Calculated properties

formula  symmetry  theory  ⟨q_Bader⟩(Y) [e]  ⟨q_Bader⟩(Nb) [e]  ⟨q_Bader⟩(Rh) [e]  ⟨q_Bader⟩(Zn) [e]
Y2NbRh5Zn2  P4/mbm  r²SCAN  1.73  1.32  -0.99  0.09